Formula & Symmetry & Method & Remark & Result \\
\hline
rock-salt lanthanum monosulphide & - & B3LYP & - & cell volume V (8 atoms) 210.5 Å³ \\
PbSb2O6 (lead metaantimonate) & P-31m & r2SCAN & - & unit cell volume (9 atoms) 132.5 Å³; volume per atom 14.72 Å³ \\
HfZn3Ga2 & P4/mmm & r2SCAN & - & unit cell volume 187.7 Å³; number of atoms in the cell 12 \\
SrAl2Te4 & I422 & r2SCAN & - & conventional cell volume (14 atoms) 474.0 Å³ \\
Pb5Sn2S7 & Immm & r2SCAN & - & volume of the unit cell 730.4 Å³; number of formula units Z 2; volume per atom 26.08 Å³ \\
SnHfSSe3 & Pm & rVV10 & - & volume of the conventional unit cell 157.4 Å³; number of formula units Z 1; volume per atom 26.24 Å³ \\
MoC (molybdenum monocarbide) & F-43m & PBE & - & cell volume V (Z = 4) 103.0 Å³ \\
ScRhIn4Ga & P4/mmm & r2SCAN & - & unit-cell volume 146.0 Å³; number of atoms in the cell 7; volume per atom 20.85 Å³ \\
TiNbAlC & P-6m2 & r2SCAN & - & unit cell volume 113.2 Å³; number of formula units Z 2 \\
Co3O4 (cobaltosic oxide) & Fd-3m & PBE & not the ground state & unit cell volume 531.6 Å³; number of atoms in the cell 56; volume per atom 9.492 Å³ \\
InAl4As4Sb & I-4m2 & GFN1-xTB (tight binding) & - & cell volume V 463.9 Å³; number of atoms in the cell 20 \\
Li3TaO4 (trilithium tantalate) & P-42_1m & SCAN+rVV10 & - & unit cell volume (Z = 2) 150.6 Å³ \\
Ta5RuGe2 & P-4m2 & r2SCAN & - & conventional cell volume (8 atoms) 130.6 Å³ \\
HgZn3S2Se2 & P3m1 & r2SCAN & - & unit cell volume 181.1 Å³; number of formula units Z 1 \\
K2SnCl6 (potassium chlorostannate) & P2_1/c & MACE-MPA-0+D3(BJ) (machine-learned potential) & - & cell volume V (18 atoms) 496.0 Å³ \\
NbGe7C8 & P3m1 & revTPSS & - & unit cell volume 199.6 Å³; number of atoms in the cell 16 \\
Cd5SSe2Te2 & Cm & Stillinger-Weber (force field) & - & cell volume (20 atoms) 589.0 Å³ \\
ZrPt2S3Se3 & Cm & r²SCAN+D3(BJ) & - & conventional cell volume 386.0 Å³; number of formula units Z 2; volume per atom 21.45 Å³ \\
VNiP & Pnma & r2SCAN & - & cell volume V (12 atoms) 137.5 Å³; volume per atom 11.46 Å³ \\
AgMo6S8 & R-3 & r2SCAN & - & volume of the conventional unit cell (hexagonal axes) 824.4 Å³; number of atoms in the cell 45 \\
TiNi2Zn & Fm-3m & vdW-DF-C09 & - & cell volume 194.7 Å³; number of atoms in the cell 16; volume per atom 12.17 Å³ \\
CsRb3H4Se4 & P1 & PBEsol & - & unit cell volume 351.3 Å³; number of atoms in the cell 12 \\
RbTaS3 & P6_3mc & r²SCAN+rVV10 & - & unit cell volume 258.0 Å³; number of atoms in the cell 10 \\
Cd2SnS2Se & P3m1 & PET-OMAD-S (machine-learned potential) & - & cell volume (Z = 1) 157.1 Å³ \\
Sc2CBr2 & P-3m1 & r²SCAN+rVV10 & - & unit cell volume (Z = 1) 99.50 Å³; volume per atom 19.90 Å³ \\
GeFBr & C2/m & rev-vdW-DF2 & - & cell volume V (Z = 4) 285.5 Å³ \\
TaO2F (tantalum dioxide fluoride) & P4_2/mmc & SevenNet-0 (machine-learned potential) & - & unit cell volume (Z = 2) 123.1 Å³; volume per atom 15.39 Å³ \\
Cs2TlInF6 & Fm-3m & PBEsol & - & cell volume V 834.3 Å³; number of atoms in the cell 40 \\
alpha-NaFeO2-type SrHfN2 & R-3m & LDA & - & cell volume (hexagonal axes) 164.0 Å³; number of formula units Z 3 \\
Ti4Al3 & P6/mmm & PBEsol & - & unit cell volume 111.3 Å³; number of formula units Z 1 \\
Au2AgSn3In2 & P-4m2 & r2SCAN & - & volume of the conventional unit cell (8 atoms) 179.9 Å³ \\
AgTlS2 & I-42d & PBEsol & - & cell volume V (Z = 4) 398.4 Å³ \\